Crystal, Space group, Method, Remark, Result
C12H16FNO4, P-1, r2SCAN+rVV10, -, elastic stiffness C45 -3.8 GPa; elastic stiffness C46 -0.3 GPa; elastic stiffness C56 1.4 GPa
MnGe2O6, P42/mnm, r2SCAN+U, -, elastic stiffness C11 328 GPa; elastic stiffness C12 208 GPa; elastic stiffness C13 164 GPa; elastic stiffness C33 565 GPa; elastic stiffness C44 162 GPa; elastic stiffness C66 252 GPa
Ca2Co3O8, P-1, r2SCAN+U, -, elastic stiffness C45 -0.8 GPa; elastic stiffness C46 17.5 GPa; elastic stiffness C56 4.1 GPa
Sr2CrPd3As4, P-4m2, r²SCAN, -, elastic stiffness C11 122 GPa; elastic stiffness C12 56.1 GPa; elastic stiffness C13 77.0 GPa; elastic stiffness C33 126 GPa; elastic stiffness C44 36.5 GPa; elastic stiffness C66 20.0 GPa
NaGdCl4 (sodium gadolinium chloride), P-1, r2SCAN+rVV10, -, elastic stiffness C24 0.1 GPa; elastic stiffness C25 -0.5 GPa; elastic stiffness C26 -3.7 GPa; elastic stiffness C34 -1.5 GPa; elastic stiffness C35 -2.1 GPa; elastic stiffness C36 -0.1 GPa
Cd5OS4, I-4m2, r²SCAN, -, elastic stiffness C11 101 GPa; elastic stiffness C12 48.3 GPa; elastic stiffness C13 61.0 GPa; elastic stiffness C33 68.9 GPa; elastic stiffness C44 22.9 GPa; elastic stiffness C66 12.1 GPa
Y3MnTe (yttrium manganese telluride), P21/m, r2SCAN+rVV10, -, elastic stiffness C44 33.8 GPa; elastic stiffness C55 32.1 GPa; elastic stiffness C66 41.5 GPa; elastic stiffness C15 2.4 GPa; elastic stiffness C25 4.2 GPa; elastic stiffness C35 -11.4 GPa
Y-Ni-Al compound Y4NiAl12, Im-3m, r²SCAN, -, elastic stiffness C11 180 GPa; elastic stiffness C12 41.1 GPa; elastic stiffness C44 73.1 GPa
Ba2SrSn2O7, I4/mmm, r²SCAN, -, elastic stiffness C11 241 GPa; elastic stiffness C12 69.7 GPa; elastic stiffness C13 75.0 GPa; elastic stiffness C33 224 GPa; elastic stiffness C44 55.3 GPa; elastic stiffness C66 79.4 GPa
SrTb2S4 (strontium terbium sulfide), Pnma, r²SCAN, -, elastic stiffness C11 81.6 GPa; elastic stiffness C12 36.1 GPa; elastic stiffness C13 35.9 GPa; elastic stiffness C22 132 GPa; elastic stiffness C23 45.8 GPa; elastic stiffness C33 122 GPa
Cs2Bi2US6 (cesium bismuth uranium sulfide), C2/m, r2SCAN+rVV10, -, elastic stiffness C44 14.9 GPa; elastic stiffness C55 13.6 GPa; elastic stiffness C66 21.7 GPa; elastic stiffness C15 -7.6 GPa; elastic stiffness C25 8.0 GPa; elastic stiffness C35 -0.4 GPa
Ba3Cr2O7 (barium chromium oxide), P-1, r2SCAN+U, -, elastic stiffness C11 162 GPa; elastic stiffness C12 63.2 GPa; elastic stiffness C13 65.5 GPa; elastic stiffness C22 131 GPa; elastic stiffness C23 72.7 GPa; elastic stiffness C33 194 GPa
Ca-Pd compound Ca5Pd2, C2/c, r²SCAN, -, elastic stiffness C44 20.1 GPa; elastic stiffness C55 20.5 GPa; elastic stiffness C66 11.4 GPa; elastic stiffness C15 -0.2 GPa; elastic stiffness C25 -2.6 GPa; elastic stiffness C35 -1.8 GPa
FeTeBr7, P1, r2SCAN+U+rVV10, -, elastic stiffness C24 -0.1 GPa; elastic stiffness C25 -0.7 GPa; elastic stiffness C26 -0.5 GPa; elastic stiffness C34 0.4 GPa; elastic stiffness C35 0.1 GPa; elastic stiffness C36 0.0 GPa
BaFe2Nb2(PO4)6, R3, r2SCAN+U, -, elastic stiffness C15 -2.8 GPa
ZrBi2, Pnnm, r2SCAN+rVV10, -, elastic stiffness C44 52.0 GPa; elastic stiffness C55 51.7 GPa; elastic stiffness C66 46.1 GPa
Ga2GeO5, Cmcm, r²SCAN, -, elastic stiffness C44 61.9 GPa; elastic stiffness C55 121 GPa; elastic stiffness C66 66.0 GPa
Zr2Ni12P7, P-6, r²SCAN, -, elastic stiffness C11 323 GPa; elastic stiffness C12 166 GPa; elastic stiffness C13 146 GPa; elastic stiffness C33 306 GPa; elastic stiffness C44 82.7 GPa
C12H16Cs2N12O16Zn, C2/m, r2SCAN+rVV10, elastically unstable, elastic stiffness C44 3.2 GPa; elastic stiffness C55 22.3 GPa; elastic stiffness C66 8.3 GPa; elastic stiffness C15 18.4 GPa; elastic stiffness C25 7.7 GPa; elastic stiffness C35 4.5 GPa
La-Y-Rh-Ga compound LaYRh2Ga2, P-3m1, r²SCAN, -, elastic stiffness C11 153 GPa; elastic stiffness C12 124 GPa; elastic stiffness C13 71.7 GPa; elastic stiffness C33 99.1 GPa; elastic stiffness C44 17.0 GPa; elastic stiffness C14 7.3 GPa
Mn5VO12 (manganese vanadium oxide), C2/m, r2SCAN+U+rVV10, -, elastic stiffness C11 372 GPa; elastic stiffness C12 69.3 GPa; elastic stiffness C13 19.9 GPa; elastic stiffness C22 372 GPa; elastic stiffness C23 20.5 GPa; elastic stiffness C33 47.1 GPa
Ta2CSe2, P-3m1, r2SCAN+rVV10, -, elastic stiffness C11 273 GPa; elastic stiffness C12 52.6 GPa; elastic stiffness C13 18.4 GPa; elastic stiffness C33 73.1 GPa
Sc8Ru2Al, Imm2, r²SCAN, -, elastic stiffness C55 34.3 GPa; elastic stiffness C66 41.7 GPa
In2Se5, Cc, r2SCAN+rVV10 and r2SCAN, -, elastic stiffness C46 -0.2 GPa
Pd2Te2Se, P21/m, r²SCAN, -, elastic stiffness C11 80.4 GPa; elastic stiffness C12 45.4 GPa; elastic stiffness C13 50.2 GPa; elastic stiffness C22 111 GPa; elastic stiffness C23 65.3 GPa; elastic stiffness C33 110 GPa
Ca3C3Se, P1, r²SCAN, -, elastic stiffness C24 -6.9 GPa; elastic stiffness C25 -1.6 GPa; elastic stiffness C26 -1.2 GPa; elastic stiffness C34 10.6 GPa; elastic stiffness C35 -6.8 GPa; elastic stiffness C36 -1.5 GPa
Ti-Ga-Sn compound Ti5GaSn2, I4/mcm, r²SCAN, -, elastic stiffness C11 212 GPa; elastic stiffness C12 50.3 GPa; elastic stiffness C13 85.8 GPa; elastic stiffness C33 158 GPa; elastic stiffness C44 57.7 GPa; elastic stiffness C66 78.6 GPa
SrHPO3·H2O, P21/c, r2SCAN+rVV10, -, elastic stiffness C46 -6.2 GPa
Nb-In compound Nb5In2, C2/m, r²SCAN, -, elastic stiffness C44 84.8 GPa; elastic stiffness C55 53.9 GPa; elastic stiffness C66 79.8 GPa; elastic stiffness C15 5.8 GPa; elastic stiffness C25 8.5 GPa; elastic stiffness C35 -7.1 GPa
C2H8Cl3MnN, P21/c, r2SCAN+rVV10, -, elastic stiffness C11 18.1 GPa; elastic stiffness C12 13.6 GPa; elastic stiffness C13 15.6 GPa; elastic stiffness C22 26.3 GPa; elastic stiffness C23 13.4 GPa; elastic stiffness C33 46.5 GPa
Sr2Ni4Ga3Si (strontium nickel gallium silicide), P-4m2, r²SCAN, -, elastic stiffness C11 151 GPa; elastic stiffness C12 43.7 GPa; elastic stiffness C13 71.9 GPa; elastic stiffness C33 101 GPa; elastic stiffness C44 40.7 GPa; elastic stiffness C66 13.1 GPa
C10H6N4O5Zn, P-1, r2SCAN+rVV10, -, elastic stiffness C11 27.4 GPa; elastic stiffness C12 21.9 GPa; elastic stiffness C13 29.0 GPa; elastic stiffness C22 78.1 GPa; elastic stiffness C23 43.4 GPa; elastic stiffness C33 136 GPa